Within r2SCAN meta-GGA, a-Zr0.57Y0.43O1.388N0.264 (remark: a learned potential made the glass) is found to have a static dielectric constant of 24.045.

SrCu3Se3 (R-3) was studied in r2SCAN meta-GGA, where its spectral reflectance R(λ) at 450 nm equals 22 %, its spectral reflectance R(λ) at 550 nm equals 16 %, its spectral reflectance R(λ) at 633 nm equals 15 % and its spectral reflectance R(λ) at 650 nm equals 15 %.

Within DFT-LDA, TaFe2Rh (I4/mmm) is found to have an electronic DOS in a window of about ±0.2 eV centered on the Fermi energy of 1.294 states/eV per atom, an average electron speed at the Fermi level of 2.442 10⁵ m/s, a degree of spin polarisation around E_F of -24.11 % and a largest atomic spin magnetic moment of 1.894 μ_B.

Within r2SCAN + SOC, Sr2MnTeO6 (P21/c) is found to have a magnetocrystalline anisotropy K of 0.0005 MJ/m³ and a magnetic anisotropy energy (MAE) of 0.0004 meV per magnetic atom.

Within r2SCAN meta-GGA, YCu2Sn2 (P4/nmm) is found to have an unscreened free-electron (Drude) plasma energy of 4.81 eV, a minimum unscreened plasma energy over polarizations of 4.09 eV, a lowest plasmon frequency of 13.50 eV, a percentage of solar radiation absorbed by an opaque slab of 41 %, a T_lum (film thickness 10 nm) of 19 % and a hyperbolic spectral bandwidth Δ(ħω) of 0.00 eV.

CrSnO4 (C2/m) (at 300 K) was studied in r2SCAN+U, where its intragrain lattice thermal conductivity along a for a grain size of 100 nm equals 11 W m⁻¹ K⁻¹, its b-axis κ_ph within one 100 nm crystallite equals 15 W m⁻¹ K⁻¹ and its lattice thermal conductivity along the c axis within a single 100 nm grain equals 22 W m⁻¹ K⁻¹.

Within r2SCAN + SOC, NaInSe2 (R-3m) is found to have a thermoelectric power of the undoped crystal at 900 K with density-of-states scattering of -809 uV/K.

Within DFT (PBEsol), a neutral Al-site vacancy (V_Al) (next to 4 N) in Al5N4As (Cm) (30-atom simulation cell) is found to have an electronic DOS in a window of about ±0.4 eV centered on the Fermi energy of 0.181 states/eV per atom.

Co_i diffusion in BeO (P63mc) (wurtzite, neutral, unpaired electrons: 1) was studied in HSE06 hybrid DFT, where its migration barrier within the (0 0 1) plane equals 0.41 eV.

Within r2SCAN meta-GGA, an O dopant on a N site complexed with a C dopant on a N site (O_N–C_N) in GaN is found to have a trap level E_t − E_v (0/+) of 0.01 eV.

Within optPBE-vdW, Re2S3Te (Pm) is found to have a formation energy per atom of -0.32 eV per atom.

NaSbTe2 (Fd-3m) was studied in r2SCAN+rVV10, where its formation energy per atom equals -0.53 eV per atom.